Calculated properties

Calculations on EuNi12B6 [R-3m, No. 166] with r²SCAN (remark: metallic, and in good metals electrons carry most of the heat) yield a bulk-to-shear modulus ratio of 1.84, a longitudinal acoustic velocity of 6.46 km/s, a v_t of 3.63 km/s, a Debye-averaged speed of sound of 4.04 km/s, a Debye temperature θ_D of 557 K and a κ_ph,min of 1.6 W m⁻¹ K⁻¹.

With r²SCAN, we obtain for Ba4Zr3TiO12 [P4/mmm, No. 123] a bulk-to-shear modulus ratio of 1.60, a longitudinal acoustic velocity of 7.04 km/s, a v_t of 4.11 km/s, a Debye-averaged speed of sound of 4.56 km/s, a Debye temperature θ_D of 559 K and a κ_ph,min of 1.4 W m⁻¹ K⁻¹.

Calculations on CrNi8 [I4/mmm, No. 139] with r²SCAN (remark: metallic, and in good metals electrons carry most of the heat) yield a bulk-to-shear modulus ratio of 1.88, a longitudinal acoustic velocity of 6.14 km/s, a v_t of 3.42 km/s, a Debye-averaged speed of sound of 3.81 km/s, a Debye temperature θ_D of 514 K and a κ_ph,min of 1.5 W m⁻¹ K⁻¹.

Calculations on Y2Pt3InAl4 [P-4m2, No. 115] with r²SCAN (remark: metallic, and in good metals electrons carry most of the heat) yield a bulk-to-shear modulus ratio of 3.54, a longitudinal acoustic velocity of 4.42 km/s, a v_t of 2.00 km/s, a Debye-averaged speed of sound of 2.26 km/s, a Debye temperature θ_D of 251 K and a κ_ph,min of 0.66 W m⁻¹ K⁻¹.

Calculations on Y2AlCrO6 [P2_1/c, No. 14] with r2SCAN+U yield a bulk-to-shear modulus ratio of 1.84, a longitudinal acoustic velocity of 8.08 km/s, a v_t of 4.54 km/s, a Debye-averaged speed of sound of 5.05 km/s, a Debye temperature θ_D of 684 K and a κ_ph,min of 2.0 W m⁻¹ K⁻¹.

Calculations on Y3CuS2 [Immm, No. 71] with r²SCAN (remark: metallic, and in good metals electrons carry most of the heat) yield a bulk-to-shear modulus ratio of 1.94, a longitudinal acoustic velocity of 5.30 km/s, a v_t of 2.93 km/s, a Debye-averaged speed of sound of 3.26 km/s, a Debye temperature θ_D of 347 K and a κ_ph,min of 0.79 W m⁻¹ K⁻¹.

Calculations on WCo2Pt [I-4m2, No. 119] with r²SCAN (remark: metallic, and in good metals electrons carry most of the heat) yield a bulk-to-shear modulus ratio of 2.14, a longitudinal acoustic velocity of 5.10 km/s, a v_t of 2.74 km/s, a Debye-averaged speed of sound of 3.06 km/s, a Debye temperature θ_D of 387 K and a κ_ph,min of 1.1 W m⁻¹ K⁻¹.

With r²SCAN, we obtain for MnCoZn2 [I4/mmm, No. 139] a bulk-to-shear modulus ratio of 1.85, a longitudinal acoustic velocity of 5.08 km/s, a v_t of 2.85 km/s, a Debye-averaged speed of sound of 3.17 km/s, a Debye temperature θ_D of 403 K and a κ_ph,min of 1.1 W m⁻¹ K⁻¹.

With r2SCAN+rVV10, we obtain for Sr2VS4 [Pnn2, No. 34] a bulk-to-shear modulus ratio of 2.22, a longitudinal acoustic velocity of 4.39 km/s, a v_t of 2.33 km/s, a Debye-averaged speed of sound of 2.60 km/s, a Debye temperature θ_D of 264 K and a κ_ph,min of 0.58 W m⁻¹ K⁻¹.

Calculations on calcium tantalum oxynitride [I4/mcm, No. 140] with r²SCAN yield a bulk-to-shear modulus ratio of 1.53, a longitudinal acoustic velocity of 7.17 km/s, a v_t of 4.23 km/s, a Debye-averaged speed of sound of 4.69 km/s, a Debye temperature θ_D of 607 K and a κ_ph,min of 1.6 W m⁻¹ K⁻¹.

With r2SCAN+U, we obtain for YCrF6 [Fm-3m] a bulk-to-shear modulus ratio of 2.37, a longitudinal acoustic velocity of 6.93 km/s, a v_t of 3.60 km/s, a Debye-averaged speed of sound of 4.03 km/s, a Debye temperature θ_D of 467 K and a κ_ph,min of 1.2 W m⁻¹ K⁻¹.

With r2SCAN+rVV10, we obtain for BaSbTe3 [P2_12_12_1, No. 19] a bulk-to-shear modulus ratio of 1.70, a longitudinal acoustic velocity of 2.91 km/s, a v_t of 1.67 km/s, a Debye-averaged speed of sound of 1.85 km/s, a Debye temperature θ_D of 168 K and a κ_ph,min of 0.32 W m⁻¹ K⁻¹.

Calculations on YZr2Cu4Si4 [Immm, No. 71] with r²SCAN (remark: metallic, and in good metals electrons carry most of the heat) yield a bulk-to-shear modulus ratio of 1.69, a longitudinal acoustic velocity of 6.33 km/s, a v_t of 3.64 km/s, a Debye-averaged speed of sound of 4.04 km/s, a Debye temperature θ_D of 483 K and a κ_ph,min of 1.2 W m⁻¹ K⁻¹.

Calculations on Ag3CuF6 [P21/c] with r²SCAN yield a bulk-to-shear modulus ratio of 7.05, a longitudinal acoustic velocity of 3.85 km/s, a v_t of 1.33 km/s, a Debye-averaged speed of sound of 1.51 km/s, a Debye temperature θ_D of 189 K and a κ_ph,min of 0.64 W m⁻¹ K⁻¹.

Calculations on Dy2CoGe2 [C2/m, No. 12] with r²SCAN (remark: metallic, and in good metals electrons carry most of the heat) yield a bulk-to-shear modulus ratio of 1.59, a longitudinal acoustic velocity of 4.45 km/s, a v_t of 2.60 km/s, a Debye-averaged speed of sound of 2.89 km/s, a Debye temperature θ_D of 319 K and a κ_ph,min of 0.74 W m⁻¹ K⁻¹.

Calculations on Mn3Fe2W(PO4)6 [P1] with r2SCAN+U yield a bulk-to-shear modulus ratio of 2.81, a longitudinal acoustic velocity of 6.16 km/s, a v_t of 3.03 km/s, a Debye-averaged speed of sound of 3.40 km/s, a Debye temperature θ_D of 436 K and a κ_ph,min of 1.3 W m⁻¹ K⁻¹.

With r²SCAN, we obtain for Pa2C2S [C2/c, No. 15] (remark: metallic, and in good metals electrons carry most of the heat) a bulk-to-shear modulus ratio of 1.66, a longitudinal acoustic velocity of 4.56 km/s, a v_t of 2.64 km/s, a Debye-averaged speed of sound of 2.93 km/s, a Debye temperature θ_D of 340 K and a κ_ph,min of 0.83 W m⁻¹ K⁻¹.

With r²SCAN, we obtain for FeNiZn [I4mm, No. 107] (remark: metallic, and in good metals electrons carry most of the heat) a bulk-to-shear modulus ratio of 2.13, a longitudinal acoustic velocity of 5.51 km/s, a v_t of 2.96 km/s, a Debye-averaged speed of sound of 3.30 km/s, a Debye temperature θ_D of 432 K and a κ_ph,min of 1.2 W m⁻¹ K⁻¹.

Calculations on huntite-type thulium aluminum borate with r²SCAN yield a bulk-to-shear modulus ratio of 2.20, a longitudinal acoustic velocity of 8.60 km/s, a v_t of 4.58 km/s, a Debye-averaged speed of sound of 5.11 km/s, a Debye temperature θ_D of 734 K and a κ_ph,min of 2.3 W m⁻¹ K⁻¹.

With r²SCAN, we obtain for Tb2FeSi2 [C2/m, No. 12] (remark: metallic, and in good metals electrons carry most of the heat) a bulk-to-shear modulus ratio of 1.43, a longitudinal acoustic velocity of 4.95 km/s, a v_t of 2.98 km/s, a Debye-averaged speed of sound of 3.29 km/s, a Debye temperature θ_D of 364 K and a κ_ph,min of 0.84 W m⁻¹ K⁻¹.

Calculations on Zr4MoZn3 [P4/mmm, No. 123] with r²SCAN (remark: metallic, and in good metals electrons carry most of the heat) yield a bulk-to-shear modulus ratio of 2.60, a longitudinal acoustic velocity of 4.94 km/s, a v_t of 2.49 km/s, a Debye-averaged speed of sound of 2.79 km/s, a Debye temperature θ_D of 314 K and a κ_ph,min of 0.79 W m⁻¹ K⁻¹.

Calculations on AgNbSe2 [P6_3/mmc, No. 194] with r²SCAN (remark: metallic, and in good metals electrons carry most of the heat) yield a bulk-to-shear modulus ratio of 3.05, a longitudinal acoustic velocity of 4.10 km/s, a v_t of 1.96 km/s, a Debye-averaged speed of sound of 2.20 km/s, a Debye temperature θ_D of 235 K and a κ_ph,min of 0.57 W m⁻¹ K⁻¹.

Calculations on Zr2AuZn [P4/mmm] with r²SCAN (remark: metallic, and in good metals electrons carry most of the heat) yield a bulk-to-shear modulus ratio of 3.56, a longitudinal acoustic velocity of 4.14 km/s, a v_t of 1.87 km/s, a Debye-averaged speed of sound of 2.11 km/s, a Debye temperature θ_D of 236 K and a κ_ph,min of 0.62 W m⁻¹ K⁻¹.

Calculations on Zn2SnSiN4 [I-4] with r²SCAN yield a bulk-to-shear modulus ratio of 1.95, a longitudinal acoustic velocity of 7.18 km/s, a v_t of 3.96 km/s, a Debye-averaged speed of sound of 4.41 km/s, a Debye temperature θ_D of 578 K and a κ_ph,min of 1.6 W m⁻¹ K⁻¹.